Calculated properties

Within r²SCAN, K2(H6TeO6)(SeO4) (C2/c) is found to have an electron density-of-states effective mass of 0.69 mₑ, a conduction-band effective DOS at 300 K of 1.4e+19 cm⁻³, an energy difference between the first and second conduction bands of 0.42 eV, a m_h of 20 mₑ, a density of states effective mass of holes of 16 mₑ and an effective DOS N_v (T = 300 K) of 1.6e+21 cm⁻³.
Within r²SCAN, AlAu₄Cu₃ (I4/mmm, tetragonal) is found to have a calculated VBM–CBM gap of 0.00 eV.
CB electrons in In₂SeTe₂ (Cc, monoclinic) was studied in HSE06 + SOC, where its thermopower at 900 K for a doping level of 1e+18 cm⁻³ equals -469 uV/K, its thermopower at 900 K for a doping level of 1e+19 cm⁻³ equals -287 uV/K and its thermopower at 900 K for a doping level of 1e+20 cm⁻³ equals -181 uV/K.
MnPtZn2 (Fm-3m) was studied in r²SCAN, where its L* equals 75, its color coordinate a* equals 2, its CIE b* equals 12 and its CIELAB chroma C* equals 12.